| crystal | symmetry | system | theory | remark | result |
|---|---|---|---|---|---|
| ScGa7N8 | Cm | holes | HSE06 + SOC | - | thermoelectric power at 900 K and a carrier density of 1e+18 cm⁻³ 796 uV/K; thermoelectric power at 900 K and a carrier density of 1e+19 cm⁻³ 598 uV/K; thermoelectric power at 900 K and a carrier density of 1e+20 cm⁻³ 401 uV/K; thermoelectric power at 900 K and a carrier density of 1e+21 cm⁻³ 209 uV/K |
| CaTiN2 | R-3m | - | DFT-r2SCAN | - | calculated energy gap 0.27 eV |
| FeB-type hafnium monosilicide | - | dilute solid solution of copper | DFT-r2SCAN | it replaces Si | ΔH_sol at saturation 0.17 eV; solute relaxation volume 1.0 Å³ per solute atom |
| In3Ga3S2Te4 | Cm | Pb substituting for Ga (site 2 of 3), 1 in 9 | r²SCAN+D3(BJ) | - | ΔE_sub 0.81 eV |